Computed values

Task: estimate the r²SCAN result for NbTaK2O6 [P-1].
Answer: unit cell volume 325.0 Å³ and number of formula units Z 2

Q: What does EAM (force field) give for Au5Pt [P4/mmm]?
A: The unit cell volume (6 atoms) is 100.0 Å³.

Task: estimate the GGA-PBEsol result for CoRhAl6 [P-6m2].
Answer: unit cell volume (Z = 1) 116.7 Å³

Q: What does PET-OMat-S (machine-learned potential) give for ZnCdSe2 [P-4m2]?
A: The unit cell volume is 106.5 Å³ and the number of formula units Z is 1.

Q: What does r2SCAN+U give for Cs2NiAlMo4O16 [P-1]?
A: The unit cell volume is 419.5 Å³ and the number of atoms in the cell is 24.

Task: estimate the r2SCAN+rVV10 result for C13H13NOS [P2_1].
Answer: unit cell volume (58 atoms) 570.7 Å³

Q: What does SevenNet-0 (machine-learned potential) give for AlY4LaO9 [Cm]?
A: The unit cell volume (Z = 2) is 425.4 Å³.

Q: What does MACE-MPA-0 (machine-learned potential) give for In2Y4O [I4/mmm]?
A: The unit cell volume is 353.0 Å³, the number of atoms in the cell is 14 and the volume per atom is 25.22 Å³.